First-principles data

GFN1-xTB (tight binding) predicts that 2H-tungsten(IV) selenide [P63/mmc] has a unit cell volume of 113.1 Å³ and a number of formula units Z of 2.